First-principles data

CuCdGaS3 (Cc) / HSE06+D3 / cell volume 482.4 Å³ / number of atoms in the cell 24 / volume per atom 20.10 Å³
SrAg2Bi2 (P4/nmm) / MACE-MPA-0 (machine-learned potential) / cell volume 291.5 Å³ / number of formula units Z 2
YInB2N4 (P2/m) / PBEsol / cell volume (8 atoms) 105.0 Å³
Mg8V5O16 (C2/m) / r2SCAN+U / cell volume (Z = 2) 581.2 Å³
aluminium oxide hydroxide (P63mc) / r2SCAN+rVV10 / cell volume (Z = 2) 62.40 Å³
SrPt4O8 (R-3m) / HSE06 / cell volume (hexagonal axes, 39 atoms) 611.0 Å³
Ni2As (Fm-3m) / HSE12 / cell volume (Z = 4) 156.1 Å³
La2Pd2PAsO2 (P4mm) / SevenNet-0 (machine-learned potential) (remark: doubtful: it relaxed to a cell whose proportions differ from the given one's by over 8%) / cell volume 151.6 Å³ / number of atoms in the cell 8
In2Ga2N3Sb (Pm) / SOGGA11 / cell volume (Z = 1) 137.1 Å³
Fe2GaAl (P4/mmm) / r2SCAN / cell volume 51.24 Å³ / number of formula units Z 1 / volume per atom 12.81 Å³
Mg4Rh7P6 (Im-3m) / r2SCAN / cell volume (34 atoms) 483.5 Å³ / volume per atom 14.22 Å³
TaMo3 (I4/mmm) / EAM (force field) / cell volume (8 atoms) 128.7 Å³
Y2Cr2C3 (C2/m) / r2SCAN / cell volume (14 atoms) 187.3 Å³ / volume per atom 13.38 Å³
NbP2 (C2/m) / vdW-DF / cell volume (12 atoms) 202.6 Å³
Bi2RuFeO6 (R3) / PBE / cell volume (hexagonal axes, Z = 3) 384.5 Å³
TiRu4 (I4/m) / PBEsol / cell volume 137.9 Å³ / number of atoms in the cell 10
Sc3LaN (Pm-3m) / rSCAN / cell volume 101.2 Å³ / number of formula units Z 1
Li4FeO5 (I4/m) / r2SCAN / cell volume 163.0 Å³ / number of formula units Z 2
ScAlNAs (R3m) / PET-OMat-S (machine-learned potential) / cell volume (hexagonal axes, 24 atoms) 435.1 Å³
La2BiAlO6 (Fm-3m) / MACE-MPA-0 (machine-learned potential) / cell volume 557.9 Å³ / number of atoms in the cell 40 / volume per atom 13.95 Å³
NaSbO(O2) (C2/m) / r2SCAN / cell volume (Z = 4) 320.6 Å³ / volume per atom 16.03 Å³
AgCrTeO6 (Cc) / r2SCAN / cell volume (36 atoms) 431.3 Å³
Ti2YScO6 (P3m1) / PBE / cell volume 114.1 Å³ / number of atoms in the cell 10
YInN2 (R-3m) / rev-vdW-DF2 / cell volume (hexagonal axes, 24 atoms) 332.3 Å³ / volume per atom 13.84 Å³